{"formula": "calcite-type scandium borate", "xc": "r2SCAN+U", "O vacancy formation energy E_vac at the surface [eV]": 6.68}
{"formula": "cubic Fe4MnZnO8", "sg": "F-43m", "xc": "r2SCAN+U", "O vacancy formation energy E_vac at the surface [eV]": 3.07}
{"formula": "monoclinic Mn4Sr7O15", "sg": "P21/c", "case": "element: O", "xc": "r2SCAN+U", "O vacancy formation energy E_vac at the surface [eV]": 3.22}